DFT results

crystal; space group; method; unscreened Drude plasma frequency ħω_p [eV]; minimum principal-axis bare plasma energy ħω_p,min [eV]; energy of the lowest plasmon mode [eV]; absorptance averaged over the solar spectrum in the opaque limit [%]; T_vis of a 10 nm film [%]; width of the energy range where the principal components of Re ε differ in sign [eV]
Ba2Mg4Ga3Al; P-4m2; r2SCAN; 4.37; 3.77; 10.83; 40; 30; 0.00